DFT results

When Ca4AsSe2Cl in I4/mmm is calculated with DFT-PBEsol, the lowest optical phonon at the zone centre (negative if imaginary) is 84.74 cm⁻¹.
We ran DFT (r2SCAN) on CaZn2 in Imma and found that its rms displacement along one axis at 0 K (Ca) is 0.055 Å and its rms displacement along one axis at 0 K (Zn) is 0.050 Å.